Calculated properties

PBEsol predicts that TaNbPd in #127 (superlattice, 1/1 stacking) has a near-Fermi-level density of states (DOS, window half-width ≈ 0.4 eV) of 0.926 states/eV per atom.
LDA predicts that MnIrZn4 in C2/m has a near-Fermi-level density of states (DOS, window half-width ≈ 0.4 eV) of 0.385 states/eV per atom and a largest on-site spin moment of 3.340 μB.